Computed values

- La2ScPd3Al4 (space group P-4m2): r2SCAN resistivity–mean free path product along the worst axis 61.2 ×10⁻¹⁶ Ω m²
- La2VTe4 (space group Imma): r²SCAN+rVV10 ΔHf -1.35 eV per atom
- La₂PtTe (space group R3̄m): r²SCAN+rVV10 average Bader charge of La 1.57 e, average Bader charge of Pt -1.85 e, average Bader charge of Te -1.29 e
- In₂.₅Ga₄.₅Te₁₀ (space group R32), random solid solution: HSE06 energy of the lowest conduction band near the k-point (0, 0.6, 0.48) above the valence-band top 1.71 eV, Eg to the CB edge at Γ 1.88 eV
- Mg3H5F (space group P2/m): r2SCAN H 1s orbital occupancy per atom 1.7, mean energy of the filled hydrogen 1s states measured from the valence band edge -1.70 eV, F 2p orbital occupancy per atom 5.9, mean energy of the filled fluorine 2p states measured from the valence band edge -4.90 eV
- ZrGeSSe₃ (space group Cmc2₁), two-dimensional (2D) nanosheet, 2-layer-thick film: HSE06+D3 calculated electronic band gap 1.56 eV
- quaternary Heusler CrFeCoGa: r2SCAN Cr 3d orbital occupancy per atom 5.1, barycentre of the filled part of the Cr 3d band referenced to the Fermi energy -2.13 eV, Fe 3d orbital occupancy per atom 6.8, barycentre of the filled part of the Fe 3d band referenced to the Fermi energy -2.48 eV, Co 3d orbital occupancy per atom 7.8, barycentre of the filled part of the Co 3d band referenced to the Fermi energy -2.20 eV
- CaSn5Te6 (space group C2/m): PET-OMat-S (machine-learned potential) (remark: without LO-TO splitting) maximum zone-center phonon frequency (no LO-TO splitting) 154 cm⁻¹
- YIr₂Al₅ (space group Immm): r2SCAN hyperbolic window width 0.00 eV, absorptive part ε2 of the interband dielectric function averaged from 800 to 2500 nm 34
- Bi₂S₂Te (space group C2/m), +1.5% [100] uniaxial strain: r²SCAN+D3(BJ) lattice parameter along the a axis 7.306 Å, b-axis lattice constant 4.137 Å, unit-cell parameter c 9.903 Å, density 6.997 g/cm3, mean NN distance 2.843 Å, shortest S–neighbor distance in the first coordination shell 2.746 Å
- HfS₂ (hafnium disulfide) (space group P6₃/mmc), Hᵢ defect: r²SCAN+rVV10 with HSE06 band edges trap level Et − Ev (1+/0) 1.85 eV, trap depth Ec − Et (1+/0) 0.03 eV, trap level Et − Ev (0/1−) 1.87 eV, trap depth Ec − Et (0/1−) 0.00 eV
- La₃Mn₂Sn₇ (space group Cmmm): r2SCAN Sn 5s orbital occupancy per atom 1.4, barycentre of the filled part of the Sn 5s band referenced to the Fermi energy -7.48 eV, Sn 5p orbital occupancy per atom 2.7, barycentre of the filled part of the Sn 5p band referenced to the Fermi energy -2.70 eV
- HfCo₈Zn₃ (space group P3m1): r2SCAN volume magnetization μ0M 0.97 T, spin polarization at the Fermi level -60 %
- Na4Ga3Ge3O12Br (space group P-43n), (211) surface, ending in half a plane of O over O, half a plane of Na, NaGaGeO (out of NaGaGeO2) and 2 O, from the bulk band edges: HSE06 surface electron affinity (EA) 3.38 eV
- CaGeSe₂ (space group P4/mmm): r²SCAN shifted to the HSE06 gap calculated absorption onset relative to the band gap 0.16 eV, threshold energy for direct absorption of 10 per micrometer 1.47 eV, direct absorption coefficient at 589 nm 52 per μm, ideal solar cell efficiency for a 0.5 μm thick absorber with direct absorption only 23.4 %
- Li2Cd2PSb (space group R3m): PBEsol ΔHf -0.39 eV per atom
- V8N (space group P42/mnm), dilute Al solute: r2SCAN (remark: it replaces V; with a chemical potential of -0.03 eV for the replaced atom) E_sol relative to the pure solute element -0.46 eV
- Y6GeAs2Te3 (space group C2/m): r²SCAN+rVV10 volume-normalised absorption cross-section of a small spherical particle in water over 400–700 nm 12 μm²/μm³, volume-normalised absorption cross-section of a small spherical particle in water over 700–1350 nm 10 μm²/μm³
- Y₂MgMnO₆ (space group P2₁/c), 300 K: r²SCAN+U lattice thermal conductivity (kL) 7.2 W m-1 K-1, kL (no isotope scattering) 7.2 W m-1 K-1, lattice thermal conductivity κL for 100 nm grains 4.5 W m-1 K-1, lattice thermal diffusivity αL 2.5 mm²/s, CV 2.88 MJ/(m³ K), heat-capacity-weighted anharmonic phonon linewidth as a percentage of frequency 1.6
- VGaGe (space group P3₁12): r2SCAN N(E) within ~0.2 eV of EF 0.543 states/eV per atom
- IrSiTe (010) (space group P2₁/c), Si termination above Te, from the bulk band edges: HSE06 surface ionization energy 5.72 eV
- Mg4MnPd5 (space group P4/mmm): r²SCAN+rVV10 (remark: not the ground state) DOS spin polarization near EF -5.99 %, maximum local spin moment 4.228 μ_B
- YMg₁₁Ag (space group C2/m): r2SCAN DOS at the Fermi level 0.36 per eV per atom
- β-yttrium pyrosilicate (space group C2/m), conduction-band electrons: r²SCAN + SOC thermoelectric power (TEP) at 600 K with doping of 1e+18 per cubic centimetre -510 uV/K, thermoelectric power (TEP) at 600 K with doping of 1e+19 per cubic centimetre -314 uV/K, thermoelectric power (TEP) at 600 K with doping of 1e+20 per cubic centimetre -138 uV/K, thermoelectric power (TEP) at 600 K with doping of 1e+21 per cubic centimetre -57 uV/K
- CaGa₉ZrO₁₅(BO₃) (space group P6₃/m): r2SCAN compression modulus 202 GPa
- Bi₆ZrO₈(PO₄)₂ (space group C2): r2SCAN powder SHG coefficient 1.06 pm/V, d_max for E(2ω) ∥ E(ω) 1.50 pm/V, Miller's rule coefficient Δ 0.021 pm/V
- SrAcAl₃O₇ (space group Cmm2), neutral V_Ac defect, in the actinium-rich limit: r2SCAN E_f (unrelaxed) 16.30 eV, total magnetic moment change ΔM 3 μ_B
- La₂NiSnO₆ (space group R3̄): r²SCAN+U shifted to the HSE06 gap real part of the refractive index at 589 nm with the electric field perpendicular to c 2.14, c-axis refractive index at 589 nm 2.06
- MgZn₄S₃Se₂ (space group R3m): r2SCAN ΔHf -1.06 eV per atom
- GdAl₀.₃₇₅Ga₀.₆₂₅O₃ (space group Pnma), random solid solution: r2SCAN average sphere-integrated spin moment magnitude per Gd atom 6.86 μ_B
- RbCdRuCl₆ (space group C2): r²SCAN+rVV10 first-neighbor distance r(Ru–Cl) 2.36 Å, first-neighbor distance r(Cd–Cl) 2.60 Å, first-neighbor distance r(Rb–Cl) 3.18 Å
- amorphous Si₂₃.₉Na₁₃.₄B₃.₂O₅₉.₄: r2SCAN (remark: a learned potential made the glass) static k value 5.270